Calculated properties

[DFT-r2SCAN] skutterudite SrCo4Sb12: Sb quadrupolar asymmetry parameter η_Q = 0.47, magnitude of the Sb quadrupole coupling constant = 192 MHz, highest Sb NQR frequency = 55.5 MHz
[r2SCAN+rVV10] CsRb5O2 (space group Amm2, orthorhombic): Cs quadrupolar asymmetry parameter η_Q = 0.37, O quadrupolar asymmetry parameter η_Q = 0.10
[r2SCAN+U] LaCu3Cr4O12 (space group Im-3): Cr quadrupolar asymmetry parameter η_Q = 0.00, magnitude of the Cr quadrupole coupling constant = 3.47 MHz, highest Cr NQR frequency = 1.74 MHz, V_zz at the O nucleus = -8.87 ×10²¹ V/m², O quadrupolar asymmetry parameter η_Q = 0.63, magnitude of the O quadrupole coupling constant = 5.49 MHz
[r2SCAN+U] Rb2MgCrF6 (space group I4/mmm): Cr quadrupolar asymmetry parameter η_Q = 0.00
[DFT-r2SCAN] Ba3SrAg2 (space group C2/m): Sr quadrupolar asymmetry parameter η_Q = 0.10
[DFT-r2SCAN] TaAuAl2 (space group P4/mmm): Ta quadrupolar asymmetry parameter η_Q = 0.00, V_zz at the Al nucleus = 3.19 ×10²¹ V/m², Al quadrupolar asymmetry parameter η_Q = 0.07
[r2SCAN+rVV10] Cu3TiTe4 (space group P-43m, cubic): Te quadrupolar asymmetry parameter η_Q = 0.00
[DFT-r2SCAN] MoPt5Zn4 (space group P4/mmm, tetragonal): Mo quadrupolar asymmetry parameter η_Q = 0.00